Computed values

PBE run on CsMo3Se3 (P63/m) finished: unit cell volume = 379.4 Å³, number of atoms in the cell = 14
HSE06 run on orthorhombic zirconium(IV) nitride finished: volume of the conventional unit cell (28 atoms) = 326.5 Å³
PBEsol run on Pt4Mg3In5 (P-43m) finished: volume of the conventional unit cell = 252.2 Å³, number of formula units Z = 1
r²SCAN+rVV10 run on K2InPuCl6 (P21/c) finished: unit cell volume = 618.0 Å³, number of atoms in the cell = 20
MACE-MPA-0+D3(BJ) (machine-learned potential) run on Bi2Te3 (bismuth telluride) (R-3m) finished: unit cell volume (hexagonal axes) = 508.2 Å³, number of formula units Z = 3
r²SCAN+U run on LiMnVF6 (P42nm) finished: unit-cell volume = 209.7 Å³, number of formula units Z = 2
r2SCAN run on MnNiAs (P-62m) finished: conventional cell volume = 123.1 Å³, number of formula units Z = 3
rev-vdW-DF2 run on TlTaF6 (R-3) finished: unit-cell volume (hexagonal axes) = 629.2 Å³, number of atoms in the cell = 24